First-principles data

WTa₄Se₁₀ in R3m, No. 160 | rVV10 | formation energy: -0.67 eV per atom
BiAg₃S₃ in R3c, No. 161 | r2SCAN meta-GGA | formation energy: -0.22 eV per atom
BiRhY₄ in P2₁/m, No. 11 | r2SCAN meta-GGA | formation energy: -0.68 eV per atom
BiPd₅Mg₂ in Pbam, No. 55 | r2SCAN meta-GGA | formation energy: -0.53 eV per atom